Calculated properties

r2SCAN+rVV10 run on rhombohedral SnIn2Ni3 (R32) (remark: doubtful) finished: energy of mixing from NiSn and NiIn in the P63/mmc structure = -6.216 meV/atom
r2SCAN meta-GGA run on Hf2Fe5GaB2 (Pbam) finished: net moment = 0.00 μB/atom
r2SCAN shifted to the HSE06 gap run on orthorhombic AuNa3O2 (Ibam) finished: refractive index at long wavelengths = 2.04, electronic permittivity = 4.14, refractive index at 589 nm = 2.14, birefringence at long wavelengths = 0.160, birefringence at 589 nm = 0.228, onset of direct absorption at 1 per μm = 3.03 eV
DFT (PBEsol) run on orthorhombic Au2NaKSe2 (Amm2) finished: mean electronic relative permittivity = 5.759, long-wavelength refractive index (mean over directions) = 2.400
r2SCAN meta-GGA run on orthorhombic SnMgCu2Se4 (Pmn21) finished: bulk modulus = 59 GPa
SevenNet-0 (machine-learned potential) run on trigonal Au2ZrLaGe2 (P-3m1) finished: lowest optical phonon at the zone centre (negative if imaginary) = 41.26 cm⁻¹
r2SCAN+rVV10 run on monoclinic Bi5La6Se (C2/m) (remark: metallic, and in good metals electrons carry most of the heat) finished: bulk over shear modulus = 1.75, longitudinal sound speed = 3.57 km/s, transverse sound speed = 2.03 km/s, mean sound speed = 2.26 km/s, Debye temperature = 206 K, minimum lattice thermal conductivity = 0.40 W/(m K)
r2SCAN meta-GGA run on monoclinic RuBiS (P21/c) finished: electron mass (along b) = 0.35 m_e, electron mass (at 8° from a) = 0.60 m_e, electron mass (at 8° from the normal to the ab plane) = 0.77 m_e
DFT-LDA run on tetragonal GaKMg2S4 (I-42m) finished: energy of formation = -1.33 eV/atom
r2SCAN+U run on monoclinic Co3AgBa2F12 (C2/m) finished: Curie temperature = 25 K, mean field temperature = 57 K, Curie Weiss temperature = -76 K, magnon bandwidth = 12 meV, spin wave stiffness = 59 meV Å², exchange stiffness = 0.19 pJ/m
r2SCAN meta-GGA run on rhombohedral Hf4MnS8 (R-3m) finished: states at the Fermi level = 0.28 per eV per atom
r2SCAN meta-GGA run on amorphous Ga2O3, electrons trapped by the film itself, mean over sites (remark: the same calculation in HSE06 failed its lab check; a learned potential made the glass; only 1 of 6 sites gave a value) finished: transition level above valence band (0/-1) = 4.05 eV, transition level above valence band (-1/-2) = 2.21 eV
r2SCAN meta-GGA run on rhombohedral Mo2W2Nb3 (R-3m) finished: mean Bader basin volume (Nb) = 14.8 Å³, mean Bader basin volume (W) = 18.9 Å³, mean Bader basin volume (Mo) = 16.9 Å³
r2SCAN+U+rVV10 run on Rb2VCl3F (Immm) finished: electron mass (along b) = 0.50 m_e, electron mass (along c) = 35 m_e, electron mass (along a) = 47 m_e
r2SCAN meta-GGA run on orthorhombic MgLaON (Pca21) finished: distance to the next valence band = 0.03 eV
r2SCAN meta-GGA run on 3C-SiC (F-43m), carriers: holes, per-atom: 0.1 finished: superconducting temperature with 0.1 holes per atom in r2SCAN = 1.7 K, superconducting temperature by anisotropic theory with 0.1 holes per atom in r2SCAN = 1.7 K, electron-phonon coupling λ with 0.1 holes per atom in r2SCAN = 0.38, logarithmic mean energy of the phonons that couple with 0.1 holes per atom in r2SCAN = 58.7 meV; vs experiment: SiC (3C, F-43m): superconducting temperature 1.4 K (heavily boron-doped bulk, effective B concentration above 1e21 cm-3, approximate)